Simulation summary

Q: What does DFT-r2SCAN give for C49-TiSi2 deposited on Si(100), with Zn segregated at the interface?
A: The γ_int is 1.58 J/m^2.